| Crystal | Symmetry | System | Functional | Remark | Result |
|---|---|---|---|---|---|
| Rb2B2S5 | Pnma | - | r2SCAN+rVV10 | - | electron effective mass m_n* (density of states) 4.3 m_e; effective density of states in the conduction band at 300 K 2.2e+20 per cm³; E_CB2 − E_CB1 0.00 eV; effective mass of holes 3.7 m_e; density of states effective mass of holes 7.3 m_e; 300 K effective density of valence-band states N_V 4.9e+20 per cm³ |
| NaCuAl2Se4 | I-4 | - | r²SCAN | - | lowest q = 0 optical phonon frequency ν_opt (minus sign if imaginary) 55.60 cm⁻¹ |
| a-O-Ti (33.3 at.% Ti, balance O) | - | point defect F_i, mean over sites, Fermi level at the valence band's top, against F2 molecules | HSE06 | this method failed its lab check; a learned potential made the glass | ΔE_f (charge state -1) 0.39 eV |
| SrInF6 | Fm-3m | - | HSE06 | - | density of states within about 0.2 eV of the Fermi energy 1.817 states/eV per atom; shear modulus (VRH average) 8.80 GPa; polycrystalline Young's modulus (Hill) 23.64 GPa; c11 61.49 GPa; c12 6.85 GPa; c44 3.11 GPa |
| Ba2PtZrO6 | Fm-3m | interstitial O | r2SCAN with HSE06 band edges | further charges may be stable | no. of unpaired electrons for defect charge 0 0.00; no. of unpaired electrons for defect charge -1 1; no. of unpaired electrons for defect charge -2 0.00 |
| BaPdZn2Ga | Imm2 | - | r²SCAN | - | computed electronic band gap 0.0 eV |
| ZrTaFe2 | Fm-3m | - | r²SCAN | - | absolute local spin moment on Fe including SOC 1.55 μ_B |
| TiTa2S4 | C2/m | - | r²SCAN | metallic, and in good metals electrons carry most of the heat | B/G ratio 1.73; compressional wave velocity 5.18 km/s; sound velocity v_T (shear mode) 2.96 km/s; mean sound velocity v_m 3.29 km/s; T_D 377 K; minimum phonon thermal conductivity 0.92 W/m·K |
| ordered W0.5Mo0.5N2 | P21 | - | r²SCAN | - | crystal density 9.12 g/cm^3; atomisation energy per atom 5.71 eV per atom |
| CuAlGeSe4 | I-4 | at 300 K | r²SCAN | - | third- to second-order force ratio F_3/F_2 in percent at classical thermal displacements 18; percentage share of four-phonon interactions in the scattering of heat-conducting phonons 9; off-diagonal contribution to lattice thermal conductivity in percent 1 |
| Sr2Au7Sn | P-4m2 | - | r²SCAN | - | real dielectric function ε_1(633 nm) -7.7; ε_2 at 633 nm 13 |
| CaMgSn | P-62m | at 300 K | r²SCAN | - | phonon thermal conductivity 3.4 W/m·K; κ_L (isotopically pure) 3.5 W/m·K; phonon thermal conductivity for a grain size of 100 nm 2.1 W/m·K; phononic thermal diffusivity 2.3 mm²/s; isochoric heat capacity per unit volume 1.48 MJ/(m³ K); anharmonic linewidth/frequency (heat-capacity-weighted, %) 1.1 |